First-principles data

Within PET-MAD-S 1.6 (machine-learned potential), SrAgPdGe2 in I-4m2 is found to have a lowest zone-center optical phonon frequency (negative if imaginary) of 60.47 cm-1.

BaIn2ThTe4 (barium indium thorium telluride) in P2/m was studied in r2SCAN+rVV10, where its electron occupation of the 5p subshell per barium atom equals 6.0, its centroid of the occupied Ba 5p PDOS (E_VBM = 0) equals -14.02 eV, its electron occupation of the 5s subshell per indium atom equals 1.9, its centroid of the occupied In 5s PDOS (E_VBM = 0) equals -4.04 eV, its electron occupation of the 5p subshell per indium atom equals 1.1 and its electron occupation of the 6d subshell per thorium atom equals 2.5.

NbCo2Cu intermetallic in Fm-3m was studied in r2SCAN, where its DOS near EF (about ±0.2 eV) equals 0.340 states/eV per atom and its avg. Fermi velocity vF equals 3.370 10⁵ m/s.

BaCa3Ni intermetallic in Pm-3m was studied in r2SCAN, where its lightness (L*) equals 75, its redness (a*) equals 7, its CIELAB yellow-blue coordinate b* equals -7 and its C* equals 10.

TlFe2Br8 (thallium iron bromide) in C2/m was studied in r2SCAN+U+rVV10, where its electron effective mass m* equals 5.80 m0.

A neutral vacant Nb site (Va_Nb) (next to 1 C and 5 N) in NbTiCN in P4mm (32-atom host supercell, chemical potentials taken from the elemental phases) was studied in rVV10 (remark: doubtful: it includes the strain energy of another functional's geometry), where its energy of formation equals 2.00 eV.

Within r2SCAN, Rh5Ir3 in P4/mmm is found to have a DOS(EF) (with SOC) of 1.09 per eV per atom and a cohesive energy per atom with spin-orbit coupling (SOC) of 5.71 eV/atom.

Within HSE06, C6H4CoN4O2 in P212121 is found to have a theoretical Eg of 3.79 eV.

Within HSE06, AgVI3 (silver vanadium iodide) in R-3 is found to have a theoretical direct band gap of 3.60 eV.

Within r2SCAN, Hf8C4N3 in C2/m is found to have a DOS near EF (about ±0.4 eV) of 0.229 states/eV per atom.

EuPdF6 in R-3 was studied in r2SCAN, where its energy above the hull (EAH) equals 90 meV/atom, its E_coh equals 4.09 eV/atom and its volumetric mass density equals 4.94 g/cm^3.

Within r2SCAN, Zn2MnSe3 (zinc manganese selenide) in Cc is found to have an elastic stiffness constant C46 of -8.3 GPa.

InMoIr2 intermetallic in P4/mmm (lattice fixed to that of MgMoIr2) was studied in LAK, where its theoretical Eg equals 0.00 eV.

BaIn2As2 (barium indium arsenide) in P21/m was studied in r2SCAN+rVV10, where its bulk modulus divided by modulus of rigidity equals 1.66, its speed of longitudinal sound waves equals 3.61 km s⁻¹, its S-wave velocity VS equals 2.09 km s⁻¹, its average acoustic velocity equals 2.32 km s⁻¹, its θD equals 224 K and its minimum lattice thermal conductivity equals 0.46 W/m-K.

Al on the Te site (Al_Te) in AuAlTe2 (gold aluminum telluride) in P42/m was studied in HSE06 (remark: further charges may be stable; From another starting structure this defect rearranged the whole cell, so a lower form exists, its energies are upper limits, and its levels may be wrong), where its (3−/2−) level relative to the valence band maximum equals 2.30 eV and its (3−/2−) level's depth below the conduction band minimum equals 0.12 eV.

C11H10BrN3O in P-1 was studied in r2SCAN+rVV10, where its conduction-band effective mass along the [1−10] axis equals 2.6 m0 and its electron effective mass at 6° from the normal to the ab plane equals 26 m0.

C20H16N4O16Yb2 in P-1 was studied in r2SCAN+rVV10, where its elastic stiffness constant C24 equals 6.5 GPa, its elastic stiffness constant C25 equals -2.4 GPa, its elastic stiffness constant C26 equals -3.9 GPa, its elastic stiffness constant C34 equals 7.8 GPa, its elastic stiffness constant C35 equals 4.2 GPa and its elastic stiffness constant C36 equals -1.5 GPa.

Within r2SCAN with HSE06 band edges, a N self-interstitial (N_i) in beta-germanium nitride (in equilibrium with the competing phases the host would decompose into) (remark: further charges may be stable) is found to have a formation energy at the VBM for charge state +2 of 2.54 eV, a formation energy at the VBM for charge state +1 of 3.27 eV, a formation energy at the VBM for charge state 0 of 5.03 eV, a formation energy at the VBM for charge state -1 of 7.11 eV and a formation energy at the VBM for charge state -3 of 12.89 eV.

Zr6IrAl2 intermetallic in P-62m was studied in r2SCAN, where its wavelength of the reflectance dip equals 520 nm and its dip reflectance equals 51 %.

Within r2SCAN, the Mössbauer hyperfine parameters of 119Sn in SrNiSn4 intermetallic in Cmcm is found to have a ⟨δ⟩ relative to CaSnO3 or SnO2 of 2.36 mm/s.

Within r2SCAN+rVV10, DyO2H2Cl in P21/m (remark: 4f levels left out) is found to have an energy above the hull (EAH) of 0.0 meV/atom and a volumetric mass density of 5.58 g/cm^3.

Substitutional Al on the Zn site (Al_Zn) (site 3 of 5) in Hg2Zn5Te7 (mercury zinc telluride) in Cm (10% Al doping) was studied in HSE06, where its theoretical max. energy gap near EF equals 1.106 eV and its theoretical electronic gap between occupied and empty levels equals 0.000 eV.

Within HSE06, ScAlCO in P3m1 (carriers: holes) is found to have a smallest principal hole effective mass (HSE06) of 0.57 m0, a HSE06 hole effective mass along the heaviest direction of 3.87 m0, an assured hole DOS mass mdh calculated with the HSE06 hybrid functional of 1.57 m0, a valence band complexity factor Nv*K* from HSE06 of 2.7, an assured hole complexity factor calculated with the HSE06 hybrid functional of 2.7 and a smallest HSE06 direct gap between the top two valence bands near the band edge of 0.01 eV.

MnH2Se2 in C2/m was studied in r2SCAN + spin-orbit coupling, where its m_orb(Mn) for M ∥ [0.04 0 1] equals 0.028 μ_B and its orbital moment μL of Mn for b-axis magnetisation equals 0.024 μ_B.